Computed values

PBE run on RuCoNiSi₆ in No. 44 finished: volume of the conventional unit cell = 247.0 Å³, number of formula units Z = 2, volume per atom = 13.72 Å³
PBEsol run on Cu3Au-type Ag₃Au finished: volume of the conventional unit cell = 66.67 Å³, number of atoms in the cell = 4
r2SCAN+rVV10 run on Zn(C4H6N2)(HPO3) in P212121 finished: volume of the conventional unit cell (72 atoms) = 705.6 Å³
r2SCAN+rVV10 run on Ho₃SbS₆ in No. 146 finished: volume of the conventional unit cell (hexagonal axes) = 742.5 Å³, number of atoms in the cell = 30, volume per atom = 24.75 Å³